Computed values

At the DFT (r2SCAN) level, iron tetraphosphide (space group C2/c) shows a calculated E_g of 1.1 eV. As measured, FeP4 (monoclinic, P21/c) has a band gap of 0.32 eV (300 K, thermal gap, twice the resistivity activation energy, resistivity vs temperature). According to DFT (r2SCAN), SrIr2Ge2 (strontium iridium germanide) (space group I4/mmm) has a ρ (I ∥ a) at 300 K of 25 μΩ cm and a ρ_c(300 K) of 12 μΩ cm. At the r2SCAN+D3(BJ) level, CH2N4 (space group P1) (at 2 GPa) shows a V/N of 9 Å³/atom. At the DFT (r2SCAN) level, Sc3Ni8Sb (scandium nickel antimonide) (space group R3m) shows an average Sc Bader charge of 1.53 e, an average Ni Bader charge of -0.54 e and an average Sb Bader charge of -0.23 e. According to r2SCAN+rVV10, KNaSnS2 (potassium sodium tin sulfide) (space group C2/m) has an average electron effective mass of 0.64 m_0. According to DFT (r2SCAN), Mn2BiTe (manganese bismuth telluride) (space group P4/nmm) has a maximum local magnetic moment of 4.09 Bohr magnetons, a μ_0M_s of 0.00 T, an absolute DOS spin polarization at E_F of 0.00 % and a min(E_non-FM) − E_FM of -123 meV per magnetic atom. At the DFT (r2SCAN) level, UPt2In (space group I4/mmm) (+1% biaxial strain in the (001) plane) (remark: doubtful) shows a net magnetic moment μ of 0.0 μ_B/atom. At the r2SCAN+rVV10 with HSE06 band edges level, a vacancy on the Al sublattice in InAl3Sb4 (indium aluminum antimonide) (space group P-43m) (at the defect's most favorable μ limit) (remark: further charges may be stable) shows an E_f(q = +3, E_F = E_VBM) of 2.50 eV, an E_f(q = +2, E_F = E_VBM) of 2.61 eV, an E_f(q = +1, E_F = E_VBM) of 2.30 eV, an E_f(q = 0, E_F = E_VBM) of 2.83 eV, an E_f(q = -1, E_F = E_VBM) of 2.85 eV and an E_f(q = -2, E_F = E_VBM) of 3.55 eV. According to r2SCAN+U, Co2MnO3 (space group Cmc21) has a calculated E_g of 1.1 eV. According to DFT (r2SCAN), β-Ti2Se has a single-axis rms displacement u_rms (Ti, 0 K) of 0.042 angstrom and a single-axis rms displacement u_rms (Se, 0 K) of 0.036 angstrom. According to DFT (r2SCAN), the V-Pd-Pt compound VPdPt6 (space group P4/mmm) has a size of the spin moment per vanadium atom with spin-orbit interaction included of 1.24 Bohr magnetons. According to r2SCAN+rVV10 shifted to the HSE06 gap, NaAgHgBr4 (sodium silver mercury bromide) (space group Imma) has a refractive index along the a axis at 589 nm of 2.17, a b-axis refractive index at 589 nm of 2.32 and a refractive index at 589 nm for light polarized along c of 2.23. According to DFT (PBEsol), the V-Mo-Rh compound V5Mo4Rh (space group P4/mmm) has a c33 of 415.6 GPa, a c44 of 59.07 GPa, a ν_H of 0.354, a longitudinal wave velocity of the polycrystalline aggregate of 6.277 km s⁻¹, a transverse elastic wave velocity in the polycrystal of 2.986 km s⁻¹ and a Debye temperature from elastic wave velocities of 416.1 K. At the r2SCAN+rVV10 level, TlCaLaCl6 (thallium calcium lanthanum chloride) (space group P-31c) shows a lanthanum electric field gradient (V_zz) of 3.64 ×10²¹ V/m², an asymmetry parameter of the electric field gradient at La of 0.00, a La quadrupolar coupling magnitude of 18.1 MHz, a highest-frequency La NQR line of 3.89 MHz, a chlorine electric field gradient (V_zz) of -2.95 ×10²¹ V/m² and an asymmetry parameter of the electric field gradient at Cl of 0.25. According to EAM (force field), Pt5Ag3 (space group R-3m) has an isotropic shear modulus μ (Hill approximation) of 62.88 GPa, a VRH Young's modulus of 173.1 GPa, a c11 of 347.6 GPa, a c12 of 200.7 GPa, a c13 of 176.3 GPa and a c33 of 304.3 GPa. According to DFT (r2SCAN), Tl3U2VS6 (thallium uranium vanadium sulfide) (space group C2/m) has an electron effective mass m_n* (density of states) of 2.3 m_0, a N_C (300 K) of 8.5e+19 per cm³, a ΔE to next CB (same spin) of 0.00 eV, a ΔE from CBM to opposite-spin CBM of 0.16 eV, an effective mass (holes) of 1.0 m_0 and a density of states effective mass of holes of 1.1 m_0.